compound & space group & theory & remark & result \\
\hline
monoclinic Mg$_{3}$Nb$_{2}$O$_{8}$ & P2/c, monoclinic & PBE0 & - & volume of the conventional unit cell 295.6 Å³; number of formula units Z 2 \\
K3Nb2AsSe11 & Cc & DFT-PBEsol & - & unit cell volume (Z = 4) 1846 Å³ \\
tetragonal Ca$_{2}$AlGaN$_{2}$ & P4mm, tetragonal & DFT (LDA) & - & volume of the conventional unit cell 90.98 Å³; number of formula units Z 1 \\
Sc8As3PSb4 & I4/mmm & hybrid DFT (HSE06) & - & volume of the unit cell (32 atoms) 726.2 Å³; volume per atom 22.70 Å³ \\
orthorhombic SiC & I2$_{1}$2$_{1}$2$_{1}$, orthorhombic & DFT-PBEsol & - & volume of the unit cell 173.6 Å³; number of formula units Z 8 \\
Cs3Bi2I3Cl6 & P-3m1 & r²SCAN+rVV10 & - & unit cell volume (14 atoms) 557.8 Å³ \\
monoclinic Bi$_{2}$RuFeO$_{6}$ & Cm, monoclinic & MACE-MPA-0 (machine-learned potential) & - & unit cell volume 271.5 Å³; number of atoms in the cell 20 \\
MgCdZn2Te3S & Cm & optPBE-vdW & - & conventional cell volume (16 atoms) 477.1 Å³ \\
orthorhombic In$_{3}$SbTe$_{2}$ & Immm, orthorhombic & r²SCAN+rVV10 & - & unit cell volume (12 atoms) 346.1 Å³; volume per atom 28.84 Å³ \\
tetragonal ZnZrRh & P4/nmm, tetragonal & vdW-DF3-opt1 & - & unit cell volume (6 atoms) 96.69 Å³ \\
LiNbO3 & Pm-3m & DFT-PBE & - & unit cell volume (5 atoms) 61.78 Å³ \\
tetragonal LiGaH$_{4}$ & I4$_{1}$/amd, tetragonal & DFT-PBEsol & - & cell volume V 240.5 Å³; number of atoms in the cell 24 \\
tetragonal Ag$_{3}$Cu & I4/mmm, tetragonal & DFT-PBEsol & - & cell volume 123.2 Å³; number of atoms in the cell 8; volume per atom 15.40 Å³ \\
tetragonal La$_{2}$OsSiAs & P4/nmm, tetragonal & DFT (r2SCAN) & - & cell volume V 256.3 Å³; number of formula units Z 2 \\
hexagonal TiCu$_{5}$ & P-62m, hexagonal & DFT (r2SCAN) & - & unit-cell volume (6 atoms) 73.26 Å³; volume per atom 12.21 Å³ \\
monoclinic CoAu$_{2}$AgSn$_{4}$ & P2/m, monoclinic & DFT-PBE & - & unit cell volume 174.1 Å³; number of formula units Z 1; volume per atom 21.77 Å³ \\
trigonal AuInSn$_{2}$ & P-3m1, trigonal & PET-OMat-S (machine-learned potential) & - & volume of the conventional unit cell (4 atoms) 114.0 Å³; volume per atom 28.51 Å³ \\
cubic Cd$_{4}$N & Pm-3m, cubic & PET-OMat-S (machine-learned potential) & - & volume of the unit cell 102.9 Å³; number of formula units Z 1 \\
trigonal PbCd$_{2}$SSe$_{2}$ & P-3m1, trigonal & PET-OMAD-S (machine-learned potential) & - & unit cell volume 139.8 Å³; number of formula units Z 1 \\
LaPdO3 & R-3c & DFT (r2SCAN) & - & cell volume V (hexagonal axes) 385.5 Å³; number of formula units Z 6; volume per atom 12.85 Å³ \\
trigonal ZrMn$_{2}$O$_{6}$ & P-31m, trigonal & hybrid DFT (HSE06) & not the ground state & conventional cell volume (Z = 1) 92.30 Å³; volume per atom 10.26 Å³ \\
MgHg4SeTe4 & Imm2 & SOGGA & - & unit cell volume 656.0 Å³; number of formula units Z 2; volume per atom 32.80 Å³ \\
rhombohedral ThOHI & R-3m, rhombohedral & HSE06+D3(BJ) & - & unit cell volume (hexagonal axes, Z = 6) 451.2 Å³ \\
tetragonal MnN & I4/mmm, tetragonal & TM & - & unit cell volume 35.45 Å³; number of atoms in the cell 4 \\